Simulation summary

DFT-r2SCAN predicts that Y$_3$Pt$_5$ [Cmmm, #65] has a bare Drude plasma energy of 4.27 eV, a minimum unscreened ħω_p over polarizations of 3.94 eV, an energy of the lowest-lying plasmon of 12.53 eV, a plasmonic figure of merit −ε′/ε″ at 633 nm of 0.31, a solar absorptance of an opaque sample of 41 % and a luminous transmittance T$_{lum}$ for a 10 nm thin film of 26 %.
DFT-r2SCAN predicts that HfCo$_2$SiB [I4mm, #107] has a bare Drude plasma energy of 4.54 eV, a minimum unscreened ħω_p over polarizations of 3.79 eV, an energy of the lowest-lying plasmon of 19.35 eV, a plasmonic figure of merit −ε′/ε″ at 633 nm of 0.13, a solar absorptance of an opaque sample of 43 % and a luminous transmittance T$_{lum}$ for a 10 nm thin film of 28 %.
DFT-r2SCAN gives CuZrSnS$_4$ [Imma, #74] a bare Drude plasma energy of 2.41 eV, a minimum unscreened ħω_p over polarizations of 1.84 eV, an energy of the lowest-lying plasmon of 0.83 eV, a width Δ(ħω) of the transparency band above the plasmon of 0.03 eV, a solar absorptance of an opaque sample of 67 % and a luminous transmittance T$_{lum}$ for a 10 nm thin film of 49 %.
DFT-r2SCAN predicts that LaCu$_2$SnSb [P4/nmm, #129] has a bare Drude plasma energy of 2.87 eV, a minimum unscreened ħω_p over polarizations of 1.22 eV, an energy of the lowest-lying plasmon of 13.49 eV, a solar absorptance of an opaque sample of 44 %, a luminous transmittance T$_{lum}$ for a 10 nm thin film of 21 % and a spectral width of the hyperbolic regime of 0.18 eV.
r2SCAN+rVV10 predicts that Nb$_2$PtSe$_2$S$_4$ [C2/m, #12] has a bare Drude plasma energy of 2.31 eV, a minimum unscreened ħω_p over polarizations of 0.33 eV, an energy of the lowest-lying plasmon of 21.67 eV, a solar absorptance of an opaque sample of 65 %, a luminous transmittance T$_{lum}$ for a 10 nm thin film of 43 % and a spectral width of the hyperbolic regime of 0.62 eV.
DFT-r2SCAN predicts that Ba$_4$ScNb$_3$O$_{12}$ [Im$\bar{3}$m, #229] has a bare Drude plasma energy of 3.06 eV, an energy of the lowest-lying plasmon of 1.52 eV, a width Δ(ħω) of the transparency band above the plasmon of 2.65 eV, a solar absorptance of an opaque sample of 71 %, a luminous transmittance T$_{lum}$ for a 10 nm thin film of 97 % and an average interband ε₂ between 800 and 2500 nm of 0.79.
DFT-r2SCAN gives tetragonal LaC$_2$ a bare Drude plasma energy of 5.74 eV, a minimum unscreened ħω_p over polarizations of 5.25 eV, an energy of the lowest-lying plasmon of 2.68 eV, a width Δ(ħω) of the transparency band above the plasmon of 0.13 eV, a plasmonic figure of merit −ε′/ε″ at 633 nm of 5.4 and a solar absorptance of an opaque sample of 28 %.
DFT-r2SCAN predicts that Ca$_2$Ni$_{12}$Si$_7$ [P$\bar{6}$, #174] has a bare Drude plasma energy of 2.53 eV, a minimum unscreened ħω_p over polarizations of 2.02 eV, an energy of the lowest-lying plasmon of 17.76 eV, a plasmonic figure of merit −ε′/ε″ at 633 nm of 0.21, a solar absorptance of an opaque sample of 40 % and a luminous transmittance T$_{lum}$ for a 10 nm thin film of 30 %.
r2SCAN+rVV10 gives Sr6Sb2ON [Fm-3m] a bare Drude plasma energy of 2.68 eV, an energy of the lowest-lying plasmon of 8.90 eV, a solar absorptance of an opaque sample of 73 %, a luminous transmittance T$_{lum}$ for a 10 nm thin film of 81 % and an average interband ε₂ between 800 and 2500 nm of 4.9.
DFT-r2SCAN gives Pd$_4$PtZn$_5$ [P4/mmm, #123] a bare Drude plasma energy of 7.17 eV, a minimum unscreened ħω_p over polarizations of 6.38 eV, a plasmonic figure of merit −ε′/ε″ at 633 nm of 0.53, a solar absorptance of an opaque sample of 33 %, a luminous transmittance T$_{lum}$ for a 10 nm thin film of 36 % and a spectral width of the hyperbolic regime of 0.00 eV.
r2SCAN+rVV10 gives LaMg$_2$Bi$_2$ [P$\bar{3}$m1, #164] a bare Drude plasma energy of 3.17 eV, a minimum unscreened ħω_p over polarizations of 1.15 eV, an energy of the lowest-lying plasmon of 11.94 eV, a solar absorptance of an opaque sample of 60 %, a luminous transmittance T$_{lum}$ for a 10 nm thin film of 30 % and a spectral width of the hyperbolic regime of 0.48 eV.
DFT-r2SCAN gives Ca2Pd3PtSb4 [P-4m2] a bare Drude plasma energy of 4.16 eV, a minimum unscreened ħω_p over polarizations of 3.42 eV, an energy of the lowest-lying plasmon of 13.72 eV, a plasmonic figure of merit −ε′/ε″ at 633 nm of 0.80, a solar absorptance of an opaque sample of 39 % and a luminous transmittance T$_{lum}$ for a 10 nm thin film of 53 %.